crystal	space group	theory	result
Cd2Os2O7	Fd-3m	DFT (r2SCAN)	average volume of cadmium atoms by Bader partitioning 14.6 Å3; average volume of osmium atoms by Bader partitioning 10.5 Å3; average volume of oxygen atoms by Bader partitioning 11.7 Å3
CuNiCoF6	C2/c	r2SCAN+U	average volume of copper atoms by Bader partitioning 9.1 Å3; average volume of nickel atoms by Bader partitioning 8.6 Å3; average volume of cobalt atoms by Bader partitioning 9.1 Å3; average volume of fluorine atoms by Bader partitioning 12.4 Å3
Na4Sc3MoO8	R-3m, #166	r2SCAN+U	average volume of sodium atoms by Bader partitioning 7.8 Å3; average volume of scandium atoms by Bader partitioning 8.3 Å3; average volume of molybdenum atoms by Bader partitioning 12.8 Å3; average volume of oxygen atoms by Bader partitioning 14.7 Å3
Ca3IrN3	P63/m, #176	DFT (r2SCAN)	average volume of calcium atoms by Bader partitioning 13.2 Å3; average volume of iridium atoms by Bader partitioning 22.0 Å3; average volume of nitrogen atoms by Bader partitioning 17.5 Å3
CaMg5In6	Immm, #71	DFT (r2SCAN)	average volume of calcium atoms by Bader partitioning 14.6 Å3; average volume of magnesium atoms by Bader partitioning 8.8 Å3; average volume of indium atoms by Bader partitioning 37.4 Å3
ordered CaAs0.5P0.5	P-6m2, #187	r2SCAN+rVV10	average volume of calcium atoms by Bader partitioning 14.4 Å3; average volume of arsenic atoms by Bader partitioning 36.8 Å3; average volume of phosphorus atoms by Bader partitioning 34.1 Å3
BaAgCuBr5	C2/c, #15	r2SCAN+U+rVV10	average volume of silver atoms by Bader partitioning 18.8 Å3; average volume of barium atoms by Bader partitioning 28.4 Å3; average volume of copper atoms by Bader partitioning 15.4 Å3; average volume of bromine atoms by Bader partitioning 35.3 Å3
C32H34Cl4O6W2	P-1, #2	r2SCAN+rVV10	average volume of tungsten atoms by Bader partitioning 12.9 Å3; average volume of hydrogen atoms by Bader partitioning 6.6 Å3; average volume of carbon atoms by Bader partitioning 10.2 Å3; average volume of oxygen atoms by Bader partitioning 19.5 Å3; average volume of chlorine atoms by Bader partitioning 33.3 Å3